{"formula": "Ba3InTc2O9 (barium indium technetium oxide)", "sg": "P63/mmc", "xc": "r2SCAN", "average QTAIM charge of Ba [e]": 1.61, "average QTAIM charge of In [e]": 2.01, "average QTAIM charge of Tc [e]": 2.12, "average QTAIM charge of O [e]": -1.23}
{"formula": "C6H4N3NaO3S", "sg": "P21/c", "xc": "r2SCAN+rVV10", "in-plane me* [m0]": 4.3, "electron DOS effective mass [m0]": 3.8, "effective density of states in the conduction band at room temperature [cm^-3]": 1.8e+20, "gap to the next-higher conduction band [eV]": 0.00, "effective mass (holes) [m0]": 17, "hole mass mh along the layers [m0]": 12}
{"formula": "intermetallic CrMnFe2", "sg": "P4mm", "xc": "r2SCAN", "ε2^inter(3 eV)": 22, "ε2^inter(5 eV)": 8.2}
{"formula": "SSe3SnZr", "sg": "Pmn21", "xc": "r2SCAN+rVV10", "main component Vzz of the EFG tensor at S [×10²¹ V/m²]": 5.42, "electric field gradient asymmetry η at the sulfur nucleus": 0.17, "magnitude of the S quadrupole coupling constant [MHz]": 9.09, "highest zero-field quadrupole resonance frequency of the S nuclei [MHz]": 4.57}
{"formula": "intermetallic VAu8Al2", "sg": "Cm", "xc": "r2SCAN", "magnitude of the V spin magnetic moment with spin-orbit coupling [μB]": 2.40}
{"formula": "rhombohedral AlBiO3", "xc": "HSE06", "calculated lowest direct bandgap [eV]": 4.08}
{"formula": "AuAlO2 (gold aluminum oxide)", "sg": "Pna21", "xc": "PBEsol", "V/N [Å³ per atom]": 15}
{"formula": "RhPd2Sb4", "sg": "C2/m", "xc": "r2SCAN", "average QTAIM charge of Rh [e]": -0.55, "average QTAIM charge of Pd [e]": -0.47, "average QTAIM charge of Sb [e]": 0.38}